DFT results

crystal; space group; case; functional; cleavage energy [J/m2]
Bi3Sb3S2Te7; P1; isolated sheet, 1 layer; HSE06+D3; 0.23
InGa3Te2Se2; Cm; isolated sheet, 1 layer; SevenNet-l3i5+D3(BJ) (machine-learned potential); 0.26
Ca2PbBr6; C2/m; sheet, 2 layers; rVV10; 0.22
ZrPt2S6; C2/m; isolated sheet, 2 layers; rVV10; 0.43